Calculated properties

Q: What does r2SCAN meta-GGA give for Pt3B2 (space group P63/mmc) (no spin)?
A: The cell volume per atom is 12.3 Å3/atom.

Task: estimate the DFT (PBEsol) result for gamma-CuTi-type TiAg.
Answer: C13 102.7 GPa, C33 165.6 GPa, C44 65.04 GPa, ν (Hill average) 0.337, isotropic aggregate VP 4.833 km s⁻¹ and transverse sound velocity vt of the polycrystalline aggregate 2.398 km s⁻¹

Task: estimate the r²SCAN+rVV10 result for KAgTe (space group P4/nmm).
Answer: proportion of the positive part of the thermal expansion coefficient α at 300 K cancelled by phonons with Grüneisen parameter γ < 0, from the r2SCAN functional 0.0 %

Q: What does r2SCAN meta-GGA give for Ta₃Ru₂Ti (space group P4/mmm, no. 123)?
A: The ρ0λ within the basal plane is 14.65 10⁻¹⁶ Ω m², the ρλ figure of merit for c-axis transport is 29.03 10⁻¹⁶ Ω m² and the ν (Hill average) is 0.346.

Task: estimate the PET-MAD-S 1.6 (machine-learned potential) result for BeZnSeTe (space group P3m1, no. 156) (+1.5% (0001) biaxial strain).
Answer: average lattice thermal conductivity at 300 K 17.65 W/(m·K), lattice thermal conductivity perpendicular to the c axis at 300 K 18.54 W/(m·K), c-axis component of the lattice thermal conductivity tensor at 300 K 15.87 W/(m·K) and direction-averaged lattice contribution to the thermal conductivity at 300 K with every element isotopically pure 18.89 W/(m·K)

Q: What does PET-OMAD-S (machine-learned potential) give for SrWSe4 (space group I41/a) (remark: without LO-TO splitting)?
A: The top zone-centre optical mode is 314 cm^-1.

Task: estimate the r²SCAN+D4 result for SbO₂F (space group C2/c, no. 15).
Answer: density 5.80 g cm⁻³

Q: What does PBEsol+DMFT at 600 K with a fixed double counting give for Mn₅C₂ (space group C2/c, no. 15) (double counting: fixed, kelvin: 600)?
A: The smaller of the magnetic-ion shares of the valence and conduction band edge states in DMFT, taken as 0 when no gap exists or a wide band sets it is 0.0 %.

Task: estimate the PET-OMAD-S (machine-learned potential) result for Y₂SbP (space group P4/mmm, no. 123).
Answer: transverse sound velocity vt of the polycrystalline aggregate 2.845 km s⁻¹ and θD from elastic constants 319.8 K

Task: estimate the r2SCAN meta-GGA result for YbCuAs (space group P6₃/mmc, no. 194).
Answer: ΔEf -0.96 eV per atom

Q: What does r2SCAN meta-GGA give for hcp magnesium ((0001) plane strained biaxially by +1.5%, remaining dimensions unchanged)?
A: The lowest Γ-point phonon frequency excluding acoustic modes (imaginary reported as negative) is 133.4 cm^-1, the e-ph resistivity at 300 K (I ∥ ab) is 4.565 μΩ·cm, the phonon-limited electrical resistivity ρc at 300 K is 4.125 μΩ·cm, the electron-phonon coupling parameter is 0.245 and the electron mean free path at 300 K is 25.32 nm.
Experiment gives unstrained Mg (P63/mmc) a resistivity of 4.55 μΩ cm (single crystal, in the basal plane, 298 K) and a resistivity of 3.94 μΩ cm (single crystal, along c, 300 K). Experiment gives unstrained Mg (hcp, P63/mmc) an electron–phonon coupling constant of 0.29 (tunnelling, proximity tunnel effect).

Q: What does DFT (PBEsol) give for SmThB₄C₄ (space group P4/m, no. 83)?
A: The PBEsol temperature derivative of pressure at constant volume and 300 K is 2.70 MPa/K and the absolute value of the mean linear thermal expansion coefficient at 300 K (PBEsol) is 5.1 ×10⁻⁶ K⁻¹.